| Crystal | Space group | System | Functional | Remark | Result |
|---|---|---|---|---|---|
| ZnTe | F-43m | C on Te's site, in the growth that favours it most | r²SCAN+rVV10 with HSE06 band edges | further charges may be stable | E_form (E_F at midgap) 2.88 eV |
| TaHf2Ge2 | P4/mbm | - | HSE06 hybrid DFT | - | calculated bandgap 0.00 eV |
| Ir3Co2 | R-3m | - | r2SCAN meta-GGA | - | second-order elastic constant C11 608 GPa; second-order elastic constant C12 180 GPa; second-order elastic constant C13 142 GPa; second-order elastic constant C33 555 GPa; second-order elastic constant C44 136 GPa; second-order elastic constant C14 -40.1 GPa |
| Pu3Li4AsS8 | R-3m | - | r2SCAN meta-GGA | - | distance between the nearest arsenic and sulfur atoms 2.64 angstrom; distance between the nearest lithium and sulfur atoms 2.71 angstrom; distance between the nearest plutonium and sulfur atoms 2.76 angstrom |
| Ca3CrN3 | Cmcm | (001) surface, 12.5 Å film | HSE06 hybrid DFT | - | surface electron affinity (EA) 2.31 eV |
| NiBa2Si3 | Fmmm | - | r2SCAN meta-GGA | - | DOS at E_F 0.70 per eV per atom |
| IrSi/AlSb(110) Schottky junction | - | - | r2SCAN meta-GGA | - | interface energy per unit area 0.78 J/m^2 |
| InNi2Ho4Ge4 | C2/m | - | r2SCAN meta-GGA | - | ρλ product along the least favorable axis 42.8 ×10⁻¹⁶ Ω m² |